formula; space group; functional; average volume per atom [Å^3/atom]
monoclinic IrP2; C2/c; r2SCAN; 15.3
Ti2Ag; I4/mmm; HSE06; 17.1
orthorhombic Pt5Si3; Imm2; r2SCAN; 16.6
trigonal Sr2BaO3; P-3m1; r2SCAN0; 18.2